formula & symmetry & theory & remark & E_f [eV atom⁻¹] \\
\hline
lithium barium aluminum silicide (LiBa2AlSi2) & P-4m2 & r2SCAN+rVV10 & - & -0.47 \\
TaTi2W3C3 & P3m1 & rSCAN & - & -0.48 \\
sodium lanthanum selenide (NaLaSe2) & R-3m & MS0 & - & -1.89 \\
copper gold oxide (CuAuO2) & P6_3/mmc & DFT-PBEsol & doubtful & -0.37 \\
C2Si3 & C2/m & DFT-r2SCAN & - & 0.32 \\
Rb2PtPo2 & Immm & r2SCAN+rVV10 & - & -0.75 \\
Mn-Au compound MnAu5 & P-62m & DFT-r2SCAN & - & -0.14 \\
sodium cerium oxide (Na5CeO5) & C2/m & DFT-r2SCAN & - & -2.01 \\